Calculated properties

the glaserite-type V<sub>2</sub>HoK<sub>3</sub>O<sub>8</sub> (0001) surface (outermost layer half a layer of K, subsurface O, from the bulk band edges) was studied in HSE06 (remark: 4f levels left out), where its surface electron affinity equals 2.16 eV.
Within MS-PBEl, the orthorhombic Al<sub>5</sub>AsSb<sub>4</sub> (100) surface [#44] (t<sub>film</sub> = 4.3 Å) is found to have a surface electron affinity of 3.60 eV.